DFT results

AcCuOS in Cmme | r²SCAN+D4 | net moment 0.00 μB/formula unit
rhombohedral lithium zirconium molybdenum oxide Li₂ZrMoO₆ in R3 | hybrid DFT (HSE06) | net moment 0.00 μB/formula unit
Tl2HgNpCl8 in P2/m | r²SCAN+U | net moment 3.0 μB/formula unit
rhombohedral RbGdSeS in R3m | r²SCAN+rVV10 | net moment 0.00 μB/formula unit
triclinic magnesium manganese oxide Mg₁₃Mn₁₇O₄₈ in P-1 | r²SCAN+U | net moment 49.00 μB/formula unit
SrLaFeSnO6 in Pc | vdW-DF-cx (remark: not the ground state) | net moment 5.0 μB/formula unit
cubic manganese nitride Mn₄N in Pm-3m | WC (remark: doubtful) | net moment 1.56 μB/formula unit
orthorhombic InGeSb in Pnma | r²SCAN+rVV10 | net moment 0.00 μB/formula unit